Computed values

Within r2SCAN+rVV10, LaAcCuSe4 in P21/m is found to have an electronic DOS at the Fermi energy of 0.078 per eV per atom. Within r2SCAN+rVV10, Ba3CeMgS6 in R-3c is found to have a volume of 26 Å³/atom. Within r2SCAN + SOC, electron transport in RuSi4P4 in P1 is found to have a maximum power factor per unit relaxation time (PF/τ) at 300 K of 14 ×10¹⁰ W/(m K² s), a maximum power factor per unit relaxation time (PF/τ) at 600 K of 40 ×10¹⁰ W/(m K² s) and a maximum power factor per unit relaxation time (PF/τ) at 900 K of 66 ×10¹⁰ W/(m K² s). Zr4MnIr3 in I4/mmm was studied in r²SCAN, where its site-resolved magnetic moment (Zr) equals -0.15 μ_B and its site-resolved magnetic moment (Mn) equals 3.57 μ_B.